rhombohedral MoNb2TiB4C2 (R3m, No. 160); PBEsol; net magnetic moment 0.00 μB/formula unit
orthorhombic CrLaCl3F3 (Fmm2, No. 42); PBEsol+U (remark: another spin order may be lower); total spin moment 3.00 μB/formula unit
MnCr2O8 (P-3); r²SCAN+U+rVV10; net magnetic moment 3.00 μB per formula unit
Ga2Se5 (P21); r²SCAN+D4; net moment 0.00 μB per formula unit
cubic EuB6 (Pm-3m, No. 221); r2SCAN; total magnetic moment 6.83 μB per formula unit
tetragonal PuOBr (P4/nmm, No. 129); HSE06 (remark: other calculations of this phase find no net moment); net magnetic moment 5.00 μB/formula unit
tetragonal Pt2YB2C (I4/mmm, No. 139); r2SCAN; total spin moment 0.00 μB per formula unit
Li2CrCl4 (Imma); r²SCAN+U; net magnetic moment 0.00 μB/formula unit
orthorhombic SnLi5 (Immm, No. 71); PBEsol; net moment per formula unit 0.00 μB
orthorhombic In3Sr4Ge (Amm2, No. 38); r2SCAN; net moment per formula unit 0.00 μB
monoclinic CrMg2SbO6 (P21/m, No. 11); r²SCAN+U; net magnetic moment 3.0 μB per formula unit
tetragonal Pt4Fe3 (I4/mmm, No. 139); r2SCAN; total magnetic moment 10.78 μB per formula unit
tetragonal AlBe8Mn18Si27 (P4mm, No. 99); r2SCAN; magnetic moment 0.00 μB/formula unit
orthorhombic NiMnCoFe (Pmmm, No. 47); PBEsol (remark: another spin order may be lower); total magnetic moment 4.14 μB/formula unit
beta-Co2As2O7 (C2/m); PBEsol+U+SOC (remark: other calculations of this phase find no net moment); total spin moment 5.99 μB/formula unit
hexagonal MoN2 (P63/mmc, No. 194); r2SCAN; net magnetic moment 0.00 μB/formula unit